In3As2P (Cmc21) was studied in BLYP+D3(BJ), where its conventional cell volume (24 atoms) equals 675.6 Å³.

HfTiNi6 (Cmmm) was studied in r2SCAN+rVV10, where its conventional cell volume equals 191.3 Å³ and its number of formula units Z equals 2.